triclinic In2O(AsO4) (P-1, no. 2)
functional: DFT (r2SCAN)
stiffness coefficient c11: 162 GPa
stiffness coefficient c12: 60.0 GPa
stiffness coefficient c13: 55.4 GPa
stiffness coefficient c22: 199 GPa
stiffness coefficient c23: 59.9 GPa
stiffness coefficient c33: 135 GPa

trigonal YCrMoO6 (P-31c, no. 163)
functional: r2SCAN+U
stiffness coefficient c11: 295 GPa
stiffness coefficient c12: 138 GPa
stiffness coefficient c13: 115 GPa
stiffness coefficient c33: 192 GPa
stiffness coefficient c44: 77.8 GPa
stiffness coefficient c15: 20.4 GPa